Calculated properties

amorphous InGaZnO$_x$ (In:Ga:Zn = 56:24:20); r2SCAN+rVV10 (remark: a learned potential made the glass); harmonic heat capacity (500 K) 0.466 J/(g K); harmonic heat capacity (600 K) 0.479 J/(g K)
P-copper tungsten sulfide; r2SCAN+rVV10 and r2SCAN (remark: signs depend on the cell's orientation); piezoelectric strain coefficient (d14) 3.2 pC/N; piezoelectric strain coefficient (d36) 3.7 pC/N
SrLi$_2$SiTe$_4$ (I$\bar{4}$2m), +2.4% (001) biaxial strain; DFT-r2SCAN (remark: without LO-TO splitting); highest zone-center phonon 349 cm-1
Mg$_6$Pb$_2$Ge (Immm); DFT-r2SCAN; energy above hull 12 meV/atom; cohesive energy 2.42 eV/atom; density 4.71 g/cm³; formation energy with spin-orbit coupling -0.233 eV/atom